Calculated properties

When BaCuBiAs (P4/nmm) is calculated with r²SCAN+rVV10, the free-carrier plasma frequency is 5.50 eV, the v$_F$,rms is 8.40 ×10⁵ m/s, the ρλ is 15.7 ×10⁻¹⁶ Ω m², the ω$_p$,min is 0.84 eV, the largest principal plasma frequency is 6.71 eV and the ρλ product along the best axis is 10.6 ×10⁻¹⁶ Ω m².
We ran r²SCAN+rVV10 with HSE06 band edges on a Cu vacancy defect in SnCdCu$_2$Te$_4$ (No. 121) (in the growth that favours it most) and found that its charge-state 0 formation energy (E$_F$ at the VB maximum) is 0.46 eV and its charge-state -1 formation energy (E$_F$ at the VB maximum) is 0.49 eV.
When MoPbRbF$_6$ (No. 74) is calculated with r²SCAN+U, the hole effective mass along [001] is 22 m_0, the effective mass of holes in the b direction is 28 m_0 and the a-axis hole effective mass is 29 m_0.
When cubic double perovskite strontium aluminum niobate (+1.5% biaxial strain in the (001) plane) is calculated with PET-OMat-S (machine-learned potential), the atomic volume is 12 A^3/atom.
When Sn$_2$SeI$_2$ (No. 166) is calculated with r²SCAN+rVV10, the electron DOS mass m$_{de}$ is 0.29 m_0, the N$_c$ at 300 K is 3.8e+18 cm^-3, the energy separation between the two lowest conduction bands is 0.73 eV, the hole mass is 0.26 m_0, the hole DOS mass m$_{dh}$ is 0.26 m_0 and the N$_v$ at 300 K is 3.2e+18 cm^-3.
When lithium manganese hydroxysulfate (No. 14) is calculated with r²SCAN+U, the elastic constant C$_{44}$ is 35.1 GPa, the elastic constant C$_{55}$ is 36.1 GPa, the elastic constant C$_{66}$ is 26.9 GPa, the elastic constant C$_{15}$ is 21.4 GPa, the elastic constant C$_{25}$ is 9.9 GPa and the elastic constant C$_{35}$ is 8.6 GPa.
We ran r²SCAN with HSE06 band edges on an Au-on-Ba antisite defect in AuBaSF (No. 67) (remark: further charges may be stable) and found that its no-phonon line energy for hole trapping by the defect in charge state -2 is 2.02 eV, its relaxation energy for hole capture in charge state -2 is 0.59 eV, its average phonon energy ⟨ħω⟩ for hole trapping at a defect of charge -2 is 18 meV, its classical barrier for nonradiative hole capture in charge state -2 is 0.85 eV, its emission maximum assuming radiative hole capture by a center of charge -2 is 1.42 eV and its spectral width of the emission at T = 300 K (h⁺ capture, initial q = -2) is 0.42 eV.
We ran OFR2 on InAl$_3$PAsSb$_2$ (No. 38) and found that its effective mass of electrons is 0.18 m_0.
When SrMg3Ir (P4/nmm) is calculated with r2SCAN, the avg. Im ε$_{inter}$ for λ from 800 to 2500 nm is 7.1.
We ran r²SCAN with HSE06 band edges on Cu in an interstitial position in rutile stannic oxide (No. 136) and found that its spectral width of the emission at T = 300 K (h⁺ capture, initial q = +1) is 0.59 eV.
We ran r2SCAN on Pt7Zn12 (Pbam) and found that its free-carrier plasma energy without interband screening is 5.85 eV, its lowest principal unscreened plasma frequency is 5.63 eV, its lowest-energy plasmon is 14.30 eV, its −Re(ε)/Im(ε) at a wavelength of 633 nm is 0.59 and its total solar absorptance of an opaque surface is 35 %.
When PbTi(PO4)2 (C2/c, no. 15) is calculated with r2SCAN, the average Bader volume per Pb atom is 22.5 Å3, the average Bader volume per Ti atom is 6.7 Å3, the average Bader volume per P atom is 2.8 Å3 and the average Bader volume per O atom is 15.4 Å3.
When NdFeSi (P4/nmm) is calculated with PBEsol+DMFT at 600 K with a fixed double counting (remark: 4f levels left out), the magnetic-ion share of the DMFT DOS at the gap edge where that share is smaller (0 if gapless or if a wide band sets the gap) is 0.00 %.
When K3BiCd2O6 (C2/m) is calculated with r²SCAN shifted to the HSE06 gap, the computed optical absorption onset relative to E$_g$ is 0.57 eV, the E$_{onset}$ (direct absorption, α = 10/μm) is 3.68 eV, the α$_{direct}$ at λ = 589 nm is 0.00 per μm and the ideal solar cell efficiency for a 0.5 μm thick absorber with direct absorption only is 4.1 %.
When AgCoRu$_6$ (No. 200) is calculated with r2SCAN (remark: doubtful), the net magnetization is 0.3 μ_B/atom.
When a Ge-on-Cu antisite defect in monoclinic copper germanium sulfide (site 4a at 0.0 0.25 0.5, in the growth that favours it most) is calculated with r²SCAN with HSE06 band edges (remark: further charges may be stable), the charge-state +2 formation energy (E$_F$ at the VB maximum) is 1.05 eV, the charge-state +1 formation energy (E$_F$ at the VB maximum) is 1.16 eV and the charge-state 0 formation energy (E$_F$ at the VB maximum) is 2.34 eV.